Computed values

crystal & method & local spin moment on Cr [μB] \\
\hline
uvarovite garnet Ca3Cr2O12Si3 & MS2 & 2.40 \\